{"compound": "potassium praseodymium oxide KPrO2", "space_group": "No. 166", "system": "300 K", "method": "DFT-r2SCAN", "median vg (heat carriers, lowest-κ direction) [km/s]": 2.1, "median τph (heat carriers, lowest-κ direction) [ps]": 13}
{"compound": "Mg4P6N12Te", "space_group": "I-43m", "system": "at 600 K", "method": "DFT-r2SCAN", "median group velocity vg of the heat carriers [km/s]": 4.0}
{"compound": "CrRhBr6", "space_group": "C2", "system": "at 300 K", "method": "r2SCAN+U+rVV10", "median vg (heat carriers, lowest-κ direction) [km/s]": 1.1, "median τph (heat carriers, lowest-κ direction) [ps]": 27}
{"compound": "RbH3P2O6", "space_group": "P-1", "system": "at 300 K", "method": "DFT-r2SCAN", "median group speed of heat-carrying modes in the direction of best heat conduction [km/s]": 1.3, "median relaxation time of heat-carrying phonons along the highest-κ direction [ps]": 1.5}
{"compound": "Bi2O2Se3Sr2", "space_group": "No. 12", "system": "600 K", "method": "DFT-r2SCAN", "median group speed of heat-carrying modes in the direction of best heat conduction [km/s]": 1.3, "median relaxation time of heat-carrying phonons along the highest-κ direction [ps]": 1.7}
{"compound": "FHHgO", "space_group": "No. 19", "system": "300 K", "method": "DFT-r2SCAN", "median group speed of heat-carrying modes in the direction of best heat conduction [km/s]": 1.8, "median relaxation time of heat-carrying phonons along the highest-κ direction [ps]": 8.5}
{"compound": "sodium palladium carbide Na2PdC2", "space_group": "No. 164", "system": "300 K", "method": "DFT-r2SCAN", "median group velocity vg of the heat carriers [km/s]": 4.7}
{"compound": "Cs2NiP2S6", "space_group": "No. 14", "system": "300 K", "method": "r2SCAN+rVV10", "median group speed of heat-carrying modes in the direction of best heat conduction [km/s]": 1.5, "median relaxation time of heat-carrying phonons along the highest-κ direction [ps]": 5.8}
{"compound": "ordered SnSe0.5S1.5", "space_group": "No. 8", "system": "300 K", "method": "r2SCAN+rVV10", "median vg (heat carriers, lowest-κ direction) [km/s]": 1.3, "median τph (heat carriers, lowest-κ direction) [ps]": 74}
{"compound": "yttrium bismuth selenide YBiSe3", "space_group": "No. 160", "system": "600 K", "method": "r2SCAN+rVV10", "median group speed of heat-carrying modes in the direction of best heat conduction [km/s]": 1.3, "median relaxation time of heat-carrying phonons along the highest-κ direction [ps]": 7.7}
{"compound": "palladium bromide PdBr2", "space_group": "No. 15", "system": "600 K", "method": "r2SCAN+rVV10", "median vg (heat carriers, lowest-κ direction) [km/s]": 0.88, "median τph (heat carriers, lowest-κ direction) [ps]": 4.8}
{"compound": "bismuth scandium sulfide Bi3ScS6", "space_group": "No. 11", "system": "300 K", "method": "r2SCAN+rVV10", "median vg (heat carriers, lowest-κ direction) [km/s]": 1.2, "median τph (heat carriers, lowest-κ direction) [ps]": 6.6}
{"compound": "rubidium nickel chloride RbNiCl3", "space_group": "No. 194", "system": "300 K", "method": "r2SCAN+U", "median group speed of heat-carrying modes in the direction of best heat conduction [km/s]": 2.9, "median relaxation time of heat-carrying phonons along the highest-κ direction [ps]": 1.8}
{"compound": "iron vanadium oxide FeV2O6", "space_group": "No. 12", "system": "600 K", "method": "r2SCAN+U", "median vg (heat carriers, lowest-κ direction) [km/s]": 1.9, "median τph (heat carriers, lowest-κ direction) [ps]": 0.82}
{"compound": "alpha-OPb", "system": "300 K", "method": "r2SCAN+rVV10", "median group speed of heat-carrying modes in the direction of best heat conduction [km/s]": 1.6, "median relaxation time of heat-carrying phonons along the highest-κ direction [ps]": 15}
{"compound": "Ga3AsSe3", "space_group": "Cm", "system": "at 300 K", "method": "r2SCAN+rVV10", "median group speed of heat-carrying modes in the direction of best heat conduction [km/s]": 1.5, "median relaxation time of heat-carrying phonons along the highest-κ direction [ps]": 22}
{"compound": "K2O12P4Pb", "space_group": "No. 82", "system": "300 K", "method": "DFT-r2SCAN", "median group velocity vg of the heat carriers [km/s]": 2.1}
{"compound": "B2Mg3O8Pt", "space_group": "No. 12", "system": "300 K", "method": "DFT-r2SCAN", "median group speed of heat-carrying modes in the direction of best heat conduction [km/s]": 3.2, "median relaxation time of heat-carrying phonons along the highest-κ direction [ps]": 14}
{"compound": "MnO3Si", "space_group": "No. 14", "system": "300 K", "method": "r2SCAN+U", "median group speed of heat-carrying modes in the direction of best heat conduction [km/s]": 2.5, "median relaxation time of heat-carrying phonons along the highest-κ direction [ps]": 3.1}
{"compound": "calcium niobium tungsten nitride Ca2NbWN5", "space_group": "No. 36", "system": "600 K", "method": "DFT-r2SCAN", "median vg (heat carriers, lowest-κ direction) [km/s]": 1.8, "median τph (heat carriers, lowest-κ direction) [ps]": 3.0}
{"compound": "Hg3VS2F6", "space_group": "C2/m", "system": "at 300 K", "method": "r2SCAN+U+rVV10", "median group speed of heat-carrying modes in the direction of best heat conduction [km/s]": 1.3, "median relaxation time of heat-carrying phonons along the highest-κ direction [ps]": 8.6}
{"compound": "N2O6Pt", "space_group": "No. 14", "system": "300 K", "method": "r2SCAN+rVV10", "median group speed of heat-carrying modes in the direction of best heat conduction [km/s]": 2.0}
{"compound": "Tl2ZrS3", "space_group": "P21/m", "system": "at 300 K", "method": "r2SCAN+rVV10", "median vg (heat carriers, lowest-κ direction) [km/s]": 1.1, "median τph (heat carriers, lowest-κ direction) [ps]": 14}
{"compound": "W3MoTe6Se2", "space_group": "P-6m2", "system": "at 600 K", "method": "r2SCAN+rVV10", "median vg (heat carriers, lowest-κ direction) [km/s]": 1.2, "median τph (heat carriers, lowest-κ direction) [ps]": 81}